{"formula": "brannerite-type MgV2O6", "sg": "C2/m", "case": "Mg vacancy", "xc": "r2SCAN with HSE06 band edges", "(3+/2+) CTL below the CBM [eV]": 3.29, "(2+/+) CTL above the VBM [eV]": 1.58, "(2+/+) CTL below the CBM [eV]": 2.57}
{"formula": "chalcopyrite ZnSnN2", "sg": "I-42d, #122", "case": "Sb_Sn defect", "xc": "r2SCAN with HSE06 band edges", "remark": "further charges may be stable", "(+/0) CTL below the CBM [eV]": 0.01}
{"formula": "tetragonal Ag2MgSiS4", "sg": "I-4, #82", "case": "V_Mg defect", "xc": "r2SCAN with HSE06 band edges", "remark": "further charges may be stable", "(2+/0) CTL below the CBM [eV]": 2.63}
{"formula": "monoclinic double perovskite Sr2InNbO6", "case": "V_In defect", "xc": "HSE", "(3+/+) CTL below the CBM [eV]": 3.93}
{"formula": "zincblende InP", "case": "Hf_In defect", "xc": "HSE", "(+/0) CTL below the CBM [eV]": 0.00}
{"formula": "rhombohedral Zn3InGaO6", "sg": "R3m, #160", "case": "Fe_Zn defect, 3a site at (0, 0, 0.12)", "xc": "r2SCAN with HSE06 band edges", "remark": "further charges may be stable", "(2+/+) CTL below the CBM [eV]": 2.51}
{"formula": "alpha-As2Te3", "case": "V_Te defect, crystallographic site 4i, (x, y, z) = (0.47, 0, 0.71)", "xc": "DD-RSH-CAM", "remark": "further charges may be stable", "(2+/0) CTL below the CBM [eV]": 0.15}
{"formula": "rhombohedral Mg2P2Se6", "sg": "R-3, #148", "case": "Sb_Se defect", "xc": "HSE", "(2+/+) CTL below the CBM [eV]": 2.56, "(+/0) CTL above the VBM [eV]": 0.75, "(+/0) CTL below the CBM [eV]": 2.26, "(0/-) CTL above the VBM [eV]": 1.48}
{"formula": "α-Mg2GeO4", "case": "O_i defect", "xc": "r2SCAN with HSE06 band edges", "(2+/+) CTL below the CBM [eV]": 5.35, "(+/0) CTL above the VBM [eV]": 1.23, "(+/0) CTL below the CBM [eV]": 4.24, "(0/2-) CTL above the VBM [eV]": 3.79, "(0/2-) CTL below the CBM [eV]": 1.68}
{"formula": "triclinic BaCa2Si3O9", "sg": "P-1, #2", "case": "Co_Ca defect, crystallographic site 2i, (x, y, z) = (0.27, 0.22, 0.49)", "xc": "r2SCAN with HSE06 band edges", "(2+/+) CTL below the CBM [eV]": 6.39, "(+/0) CTL above the VBM [eV]": 1.70, "(+/0) CTL below the CBM [eV]": 4.81, "(0/-) CTL above the VBM [eV]": 4.92, "(0/-) CTL below the CBM [eV]": 1.59}
{"formula": "scheelite-type CaSeO4", "case": "Co_Ca defect", "xc": "r2SCAN with HSE06 band edges", "remark": "further charges may be stable", "(3+/+) CTL below the CBM [eV]": 5.57, "(+/0) CTL above the VBM [eV]": 1.17, "(+/0) CTL below the CBM [eV]": 4.61, "(0/2-) CTL above the VBM [eV]": 4.21, "(0/2-) CTL below the CBM [eV]": 1.57}
{"formula": "orthorhombic CsNaTiO3", "sg": "Cmcm, #63", "case": "Al_Ti defect", "xc": "r2SCAN with HSE06 band edges", "(+/0) CTL below the CBM [eV]": 4.40, "(0/-) CTL above the VBM [eV]": 1.65, "(0/-) CTL below the CBM [eV]": 3.51}